| crystal | space group | method | energy gain of the lowest magnetic state found (collinear or noncollinear) over the trial's own order [meV per magnetic atom] | stabilisation energy of non-collinear magnetic order at fixed crystal structure [meV per magnetic atom] | energy lowering from the most stable collinear to a non-collinear spin structure [meV per magnetic atom] | noncoplanar stabilization energy relative to the most stable coplanar or collinear spin configuration [meV per magnetic atom] | energy of the FM state above the lowest magnetic order (collinear or noncollinear) [meV per magnetic atom] | magnetisation with non-collinear order allowed [T] |
|---|---|---|---|---|---|---|---|---|
| FeMoO3 | P-1, no. 2 | r²SCAN+U | 0.0 | 0.0 | 0.0 | 0.0 | 72 | 0.00 |